Simulation summary

Q: What does HSE06 give for L10 TaIr (+0.5% strain applied along the [100] axis)?
A: The lowest zone-center optical phonon frequency (negative if imaginary) is 125.2 cm⁻¹.

Q: What does PBEsol give for SrAg2S2 [I4/mmm, #139]?
A: The lowest zone-center optical phonon frequency (negative if imaginary) is 32.93 cm⁻¹.

Task: estimate the PBEsol result for cotunnite HfO2 [Pnma, #62] (-2.4% biaxial strain parallel to (001)).
Answer: lowest zone-center optical phonon frequency (negative if imaginary) 85.86 cm⁻¹, mean electronic dielectric constant ε∞ 5.776 and long-wavelength refractive index n∞ averaged over polarisation directions 2.403
In the lab, unstrained HfO2 (phase not stated) shows an electronic permittivity of 4 (from refractive index squared) and a refractive index of 2.122 (at 589 nm).

Task: estimate the r2SCAN result for Sc4Au3Tl [R-3m, #166] (pressurized to 3 GPa).
Answer: lowest zone-center optical phonon frequency (negative if imaginary) 22.81 cm⁻¹

Q: What does PET-OMat-S (machine-learned potential) give for Mn5Ge [P-3m1, #164]?
A: The lowest zone-center optical phonon frequency (negative if imaginary) is 160.6 cm⁻¹.

Task: estimate the PBEsol result for RbReO4 [I41/a] (+2% biaxial strain in the (100) plane).
Answer: lowest zone-center optical phonon frequency (negative if imaginary) 39.69 cm⁻¹, mean electronic dielectric constant ε∞ 2.637 and long-wavelength refractive index n∞ averaged over polarisation directions 1.624

Task: estimate the MACE-MPA-0 (machine-learned potential) result for Ta2Mo2CN [P-3m1, #164].
Answer: lowest zone-center optical phonon frequency (negative if imaginary) 37.69 cm⁻¹

Q: What does rVV10 give for CaClI [C2/m]?
A: The lowest zone-center optical phonon frequency (negative if imaginary) is 40.85 cm⁻¹.

Q: What does PBEsol give for TiIrGe [P-6m2, #187] (+0.75% strain applied along the [0001] axis)?
A: The lowest zone-center optical phonon frequency (negative if imaginary) is 107.0 cm⁻¹.

Task: estimate the BLYP+D3 result for CaO (-2% biaxial strain parallel to (110)).
Answer: lowest zone-center optical phonon frequency (negative if imaginary) 286.4 cm⁻¹

Task: estimate the r2SCAN result for A15 Mo3Ir.
Answer: lowest zone-center optical phonon frequency (negative if imaginary) 86.19 cm⁻¹

Q: What does r2SCAN give for InGa3N3Sb [Pm]?
A: The lowest zone-center optical phonon frequency (negative if imaginary) is 68.11 cm⁻¹.

Task: estimate the r2SCAN result for CoRu3Ni4 [P4/mmm, #123] (same cell size and shape as CoPt3Ni4) (remark: doubtful).
Answer: lowest zone-center optical phonon frequency (negative if imaginary) 81.13 cm⁻¹

Q: What does PET-OMAD-S+D3(BJ) (machine-learned potential) give for Rb2AuAs [Cmcm, #63] (same cell size and shape as Cs2AuAs) (remark: doubtful: it relaxed to a cell whose proportions differ from the given one's by over 8%)?
A: The lowest zone-center optical phonon frequency (negative if imaginary) is 34.70 cm⁻¹.

Q: What does HSE06+D3(BJ) give for HfSe3 [P21/m, #11] (shear strain of +2.25% between the [100] and [010] directions)?
A: The lowest zone-center optical phonon frequency (negative if imaginary) is 51.70 cm⁻¹.

Q: What does PBEsol give for Cu2GaPSe4 [I-42m, #121]?
A: The lowest zone-center optical phonon frequency (negative if imaginary) is 50.92 cm⁻¹.

Q: What does PET-OMat-S (machine-learned potential) give for TaTe4 [P4/mcc, #124] (shear strain of +3.38% between the [110] and [001] directions)?
A: The lowest zone-center optical phonon frequency (negative if imaginary) is 64.06 cm⁻¹.

Q: What does SevenNet-l3i5 (machine-learned potential) give for HZnOF [Pnma, #62]?
A: The lowest zone-center optical phonon frequency (negative if imaginary) is 65.20 cm⁻¹.

Task: estimate the vdW-DF3-opt1 result for InGa3Te2S2 [P3m1, #156] (pressurized to 3 GPa).
Answer: lowest zone-center optical phonon frequency (negative if imaginary) 29.21 cm⁻¹

Task: estimate the PET-OMAD-S (machine-learned potential) result for Cd2Zn2Se3Te [Pm, #6] (shear strain of +4.5% between the [001] and [010] directions).
Answer: lowest zone-center optical phonon frequency (negative if imaginary) 32.91 cm⁻¹

Q: What does PBEsol give for Ga3AlAs3Bi [R3m, #160] (remark: metallic, and in good metals electrons carry most of the heat; the lattice part leaves out scattering by electrons, so may be too high)?
A: The lowest zone-center optical phonon frequency (negative if imaginary) is 31.48 cm⁻¹, the average κL at 300 K is 9.357 W m⁻¹ K⁻¹, the lattice thermal conductivity κ⊥ (normal to c) at 300 K is 12.09 W m⁻¹ K⁻¹ and the lattice thermal conductivity (κxx + κyy + κzz)/3 at 300 K with one isotope per element is 9.447 W m⁻¹ K⁻¹.

Q: What does r2SCAN give for Hf5TiS6 [P-62m, #189] (under biaxial strain of +2% in the (0001) plane, other dimensions fixed)?
A: The lowest zone-center optical phonon frequency (negative if imaginary) is 118.9 cm⁻¹.

Task: estimate the PET-MAD-S 1.6 (machine-learned potential) result for CdHgTeSe [Cm, #8] (same cell size and shape as MgHgTeSe).
Answer: lowest zone-center optical phonon frequency (negative if imaginary) 14.30 cm⁻¹

Task: estimate the PET-OMat-S (machine-learned potential) result for La2Pd3Ge [R-3m, #166].
Answer: lowest zone-center optical phonon frequency (negative if imaginary) 64.27 cm⁻¹